DFT results

PBEsol predicts that YInS₂ (space group #166) has a cell volume V (hexagonal axes, 12 atoms) of 293.9 Å³.
r²SCAN gives Li₃Ga₂H₈(BH₄) (space group #1) a unit cell volume of 189.0 Å³ and a number of atoms in the cell of 18.